{"formula": "CdPdO3", "sg": "R-3", "xc": "r2SCAN+rVV10", "volume of the unit cell (hexagonal axes) [Å³]": 361.8, "number of atoms in the cell": 30, "volume per atom [Å³]": 12.06}
{"formula": "orthorhombic GeNb2Mo2S8", "sg": "Cmce, #64", "xc": "r2SCAN", "cell volume V [Å³]": 1013, "number of atoms in the cell": 52}
{"formula": "cubic Sr3LaCo2H12", "sg": "Pn-3m, #224", "xc": "r2SCAN", "volume of the unit cell (36 atoms) [Å³]": 402.8}
{"formula": "monoclinic In8P7As", "sg": "Cm, #8", "xc": "GFN1-xTB (tight binding)", "unit-cell volume [Å³]": 856.9, "number of formula units Z": 2}